Computed values

According to r2SCAN, Ba2Nb2O7 [Cmc21] has an electron Fröhlich coupling constant of 4.47, a conduction-band polaron binding energy of 270 meV and a ⟨ħω_LO⟩ of 59 meV. At the r2SCAN level, Ag1 Ba2 Cu1 F2 Te2 [P-4m2, tetragonal] shows an electron Fröhlich coupling constant of 1.77, a conduction-band polaron binding energy of 39 meV, a polaron-renormalized electron effective mass of 0.50 mₑ, a Frohlich coupling strength for holes of 3.11 and a hole polaron binding energy of 71 meV. At the r2SCAN level, Na2 P2 S6 [P2_1/m, monoclinic] shows an electron Fröhlich coupling constant of 3.96, a conduction-band polaron binding energy of 117 meV and a ⟨ħω_LO⟩ of 28 meV. At the r2SCAN level, RbSbBrF3 [P-1] shows an electron Fröhlich coupling constant of 5.39, a conduction-band polaron binding energy of 142 meV and a ⟨ħω_LO⟩ of 24 meV. According to r2SCAN+rVV10 and r2SCAN, BaCu2SnSeS3 [P1] has an electron Fröhlich coupling constant of 0.699, a conduction-band polaron binding energy of 16 meV, a polaron-renormalized electron effective mass of 0.31 mₑ, a Frohlich coupling strength for holes of 1.31, a hole polaron binding energy of 31 meV and a hole polaron effective mass of 0.91 mₑ. At the r2SCAN level, hexagonal perovskite RbMgH3 shows an electron Fröhlich coupling constant of 1.21, a conduction-band polaron binding energy of 150 meV, a polaron-renormalized electron effective mass of 0.51 mₑ, a Frohlich coupling strength for holes of 1.91, a hole polaron binding energy of 239 meV and a hole polaron effective mass of 1.4 mₑ. According to r2SCAN, Ge1 N2 Sr1 [I-42d, tetragonal] has an electron Fröhlich coupling constant of 1.05, a conduction-band polaron binding energy of 62 meV, a polaron-renormalized electron effective mass of 0.37 mₑ, a Frohlich coupling strength for holes of 2.37, a hole polaron binding energy of 147 meV and a hole polaron effective mass of 2.8 mₑ. According to r2SCAN, Bi3 In5 S12 [C2/m, monoclinic] has an electron Fröhlich coupling constant of 2.14, a conduction-band polaron binding energy of 54 meV, a polaron-renormalized electron effective mass of 1.4 mₑ, a Frohlich coupling strength for holes of 2.37, a hole polaron binding energy of 60 meV and a hole polaron effective mass of 1.8 mₑ. At the r2SCAN level, Ag1 Hf1 In1 S4 [Imma, orthorhombic] shows an electron Fröhlich coupling constant of 1.10, a conduction-band polaron binding energy of 33 meV, a polaron-renormalized electron effective mass of 0.44 mₑ, a Frohlich coupling strength for holes of 1.41, a hole polaron binding energy of 41 meV and a ⟨ħω_LO⟩ of 29 meV. According to r2SCAN, Ba1 Ge1 O4 Sr1 [P2_12_12_1, orthorhombic] has an electron Fröhlich coupling constant of 2.68, a conduction-band polaron binding energy of 125 meV, a polaron-renormalized electron effective mass of 0.70 mₑ, a Frohlich coupling strength for holes of 9.97 and a ⟨ħω_LO⟩ of 45 meV. At the r2SCAN+rVV10 and r2SCAN level, Cd2 Hg1 S3 [Cc, monoclinic] shows an electron Fröhlich coupling constant of 0.524, a conduction-band polaron binding energy of 15 meV, a polaron-renormalized electron effective mass of 0.12 mₑ, a Frohlich coupling strength for holes of 1.34, a hole polaron binding energy of 38 meV and a hole polaron effective mass of 1.0 mₑ. At the r2SCAN+rVV10 and r2SCAN level, PBr7 [Pnma] shows an electron Fröhlich coupling constant of 3.83, a conduction-band polaron binding energy of 60 meV, a polaron-renormalized electron effective mass of 4.0 mₑ and a ⟨ħω_LO⟩ of 14 meV.